DFT results

According to r2SCAN+rVV10 with HSE06 band edges, the point defect v$_\text{Si}$ in Na$_{3}$SiSe$_{4}$ (P2$_{1}$/c) (site 4e at 0.11 0.22 0.03) (remark: further charges may be stable) has a ZPL position for hole capture by a center of charge -1 of 1.92 eV, a relaxation energy for hole capture in charge state -1 of 0.81 eV, an avg. phonon energy (h⁺ capture at q = -1) of 17 meV, a lower bound on the HR factor for hole capture at charge -1 of 49.2, a classical activation energy for non-radiative capture of a hole by the defect with charge -1 of 0.37 eV and a photoluminescence peak energy for radiative recombination of a valence-band hole with the defect in charge state -1 of 1.10 eV.